First-principles data

Calculations on YMgAgPo3 (R3m) with DFT-r2SCAN yield a unit cell volume (hexagonal axes, Z = 3) of 635.8 Å³.

Calculations on KBa2CoO4(O2) (Ibam, no. 72) with r²SCAN+U yield a unit cell volume of 665.6 Å³ and a number of formula units Z of 4.

Calculations on chiolite Na5Al3F14 with r²SCAN0 yield a unit cell volume (44 atoms) of 494.1 Å³.

With DFT-r2SCAN, we obtain for Ba2Ag3InAl4 (P-4m2, no. 115) a unit cell volume of 242.6 Å³ and a number of atoms in the cell of 10.

Calculations on NbP (I4_1md, no. 109) with DFT-PBEsol yield a unit cell volume (8 atoms) of 124.3 Å³ and a volume per atom of 15.53 Å³.

Calculations on BaNi2Ge2 (I4/mmm) with r²SCAN+rVV10 yield a cell volume (10 atoms) of 199.3 Å³.

With r²SCAN+D3(BJ)-ATM, we obtain for C6H11NO2 (P-1, no. 2) a unit cell volume (40 atoms) of 305.5 Å³.

With PET-OMat-S (machine-learned potential), we obtain for Ag2CdSnSe2Te2 (Ama2, no. 40) a cell volume V (32 atoms) of 1030 Å³.

Calculations on YScCO (P63mc) with DFT-PBEsol yield a unit-cell volume of 120.6 Å³ and a number of atoms in the cell of 8.

With DFT-r2SCAN, we obtain for LiTlSr2O4 (I4/mmm) a volume of the conventional unit cell (16 atoms) of 243.0 Å³.

Calculations on LiCaMg4Cr4Si5O20(AsO4) (C2) with r²SCAN+U yield a cell volume (Z = 4) of 1618 Å³.

With DFT-PBEsol, we obtain for GeSi2N4 (Pm, no. 6) a unit cell volume (14 atoms) of 155.3 Å³.